First-principles data

Within r²SCAN, NiCu (Pnma) is found to have a plasma frequency ω_p of 4.95 eV, a Fermi-surface rms average of v_F of 2.86 ×10⁵ m/s, a ρλ of 9.54 ×10⁻¹⁶ Ω m², a minimum unscreened plasma frequency of 4.64 eV, a highest plasma frequency ω_p in any direction of 5.23 eV and a resistivity × MFP along the best axis of 8.11 ×10⁻¹⁶ Ω m². rock-salt SnP (Fm-3m) was studied in r²SCAN, where its bulk modulus K equals 82 GPa. Cl on S's site in ErCuS2 (Pnma) (site 4c at 0.3 0.25 0.26) was studied in HSE (remark: further charges may be stable; 4f levels left out), where its (+/−) level relative to the valence band maximum equals 2.58 eV and its (+/−) level's depth below the conduction band minimum equals 0.07 eV. ordered In0.75Al0.25 (P4/mmm) was studied in r²SCAN, where its ε′(633 nm) equals -49 and its imaginary relative permittivity (2nk) at 633 nm equals 14. Tm2NiSn6 (Cmmm) was studied in r²SCAN, where its C11 equals 139 GPa, its C12 equals 38.4 GPa, its C13 equals 61.2 GPa, its C22 equals 112 GPa, its C23 equals 37.7 GPa and its C33 equals 123 GPa. Within r²SCAN, Hf2Ta5Fe6 (R-3m) is found to have a G-modulus of 86.1 GPa, a modulus of elasticity in tension of 221 GPa, a lateral contraction ratio ν of 0.28, a calculated density of 13.4 g/cm³, a bulk modulus of 168 GPa and a universal anisotropy factor A_U of 0.18. Within r2SCAN with HSE06's shift, amorphous Sn69W16Zn15 oxide (remark: a learned potential made the glass) is found to have a calculated optical band gap E_g from the Tauc plot of 3.150 eV and an index of refraction (n) for 633 nm light of 2.035. Within r2SCAN+rVV10, AgCuZnSiTe4 (I-4) is found to have a r2SCAN-BTE κ_l ∥ a at 300 K of 2.97 W/m-K, a b-axis lattice thermal conductivity at 300 K from the Boltzmann transport equation with r2SCAN of 2.97 W/m-K, a c-axis phonon thermal conductivity κ_ph at T = 300 K (Boltzmann transport equation, r²SCAN meta-GGA) of 2.34 W/m-K, a cutoff MFP giving half of the total lattice thermal conductivity at 300 K by the BTE with the r2SCAN meta-GGA of 69.1 nm, a lattice contribution to the thermal conductivity at 300 K (directional average, single isotope per element, r2SCAN + BTE) of 2.80 W/m-K and a Γ_4ph/Γ_total of heat-carrying phonons at 300 K (r2SCAN, BTE) of 17.6 %. Within r2SCAN with HSE06 band edges, O-site Cl (ClO) in stetindite (CeSiO4) (remark: further charges may be stable) is found to have a (+/0) level relative to the valence band maximum of 2.51 eV and a (+/0) level's depth below the conduction band minimum of 0.67 eV. Pb3Ti2O7 (I4/mmm) was studied in r²SCAN, where its shortest Ti–O distance equals 1.94 angstrom and its shortest Pb–O distance equals 2.57 angstrom. RhGa on 6H-SiC(000-1) was studied in r2SCAN with HSE06 band edges (remark: this method failed its lab check), where its n-type Schottky barrier height equals 1.46 eV and its p-type Schottky barrier height equals 1.45 eV. AlSiTe (R-3m) was studied in optB86b-vdW, where its magnetization M equals 0.0 μB per atom.